r2SCAN+rVV10 with HSE06 band edges run on Ta2Sb2S7 in Imm2, O on S's site, site 4d at 0 0.11 0.85 finished: (+1/0) donor level above the valence band = 0.01 eV, (+1/0) donor level below the conduction band = 0.64 eV
DD-RSH-CAM run on MgAs2 in I4122, Si on As's site finished: (+1/0) donor level above the valence band = 0.60 eV, (+1/0) donor level below the conduction band = 0.99 eV, (0/−1) acceptor level above the valence band = 0.71 eV, (0/−1) acceptor level below the conduction band = 0.88 eV